formula; symmetry; theory; result
Cd3In2Br8; C2/m; r2SCAN+rVV10; "hole mass (at 2° from a) 0.65 m_e; hole mass (along b) 1.9 m_e; hole mass (at 2° from the normal to the ab plane) 2.8 m_e"
Ag2MgSnTe4; I-4; r2SCAN+rVV10; "hole mass (in the ab plane) 0.62 m_e; hole mass (along c) 0.49 m_e"
Tl2ReBr2Cl4; I4/mmm; r2SCAN+rVV10; hole mass (in the ab plane) 1.7 m_e
C48H20Cl4; P-1; r2SCAN+rVV10; "hole mass (at 4° from a) 6.9 m_e; hole mass (at 8° from c) 17 m_e; hole mass (at 8° from the normal to the ac plane) 32 m_e"